Computed values

Compound	Space group	Case	Theory	Remark	Hole mass (harmonic mean over directions) [m_e]
PtZrHfSe6	Cm, monoclinic	-	rVV10	-	0.474
BiPbSnSbO4Cl2	Cm, monoclinic	2 + 2 superlattice	DFT (LDA)	doubtful	1.147
InAlHgSe4	I-4, tetragonal	-	DFT-r2SCAN	-	0.304
WY2N4	Fddd, orthorhombic	-	DFT-r2SCAN	-	1.456
InSbS	C2/m, monoclinic	-	r²SCAN+D3(BJ)	-	0.598
InCsCl2	R-3m, rhombohedral	-	DFT-r2SCAN	doubtful	1.897
Ni2Ge3O8	C2/m, monoclinic	-	DFT-PBEsol	doubtful	2.003
Zn2CaO3	Immm, orthorhombic	-	HLE17	doubtful	1.362